Hf$_{2}$CuGe$_{4}$ (Cmcm, orthorhombic), (110) slab, outermost layer Hf, subsurface Ge, Ge and Cu; DFT (r2SCAN); γ$_{surf}$: 1.74 J m-2
CaMn$_{2}$Bi$_{2}$ (P2$_{1}$/m, monoclinic), (010) slab, slab thickness = 6.1 Å; hybrid DFT (HSE06) (remark: not the ground state; doubtful: it includes the strain energy of another functional's geometry); γ$_{surf}$: 0.69 J m-2
Na$_{7}$NbO$_{6}$ (P2$_{1}$3, cubic), (110) slab; DFT (r2SCAN); γ$_{surf}$: 0.53 J m-2
Sm$_{2}$GeSi (Amm2, orthorhombic), (001) slab; DFT (r2SCAN); γ$_{surf}$: 0.94 J m-2
Heusler Fe$_{2}$TiAl, (210) slab; DFT (r2SCAN); γ$_{surf}$: 2.15 J m-2
AgZn$_{2}$AlSe$_{4}$ (I$\bar{4}$, tetragonal), (121) slab; r²SCAN+rVV10; γ$_{surf}$: 0.64 J m-2
WPd$_{5}$Cu$_{4}$ (P4/mmm, tetragonal), (110) slab, slab thickness = 3.9 Å; DFT (PBEsol); γ$_{surf}$: 2.04 J m-2
TaNbC$_{2}$ (R3m, rhombohedral), (11$\bar{2}$0) slab, slab thickness = 7.7 Å; DFT (r2SCAN); γ$_{surf}$: 3.53 J m-2
Tb$_{6}$CoTe$_{2}$ (Pmc2$_{1}$, orthorhombic), (010) slab, outermost layer Tb, subsurface Te; r²SCAN+rVV10; γ$_{surf}$: 0.86 J m-2
Na$_{3}$Cd$_{2}$Cl$_{7}$ (Cmc2$_{1}$, orthorhombic), (100) slab; DFT (r2SCAN); γ$_{surf}$: 0.18 J m-2
Ca$_{3}$Mg$_{2}$As$_{3}$ (P6$_{3}$/mcm, hexagonal), (10$\bar{1}$0) slab; r²SCAN+rVV10; γ$_{surf}$: 0.72 J m-2
olivine-type MgAl$_{2}$S$_{4}$, (110) slab, outermost layer AlS$_{4}$, subsurface Mg; DFT (r2SCAN); γ$_{surf}$: 0.83 J m-2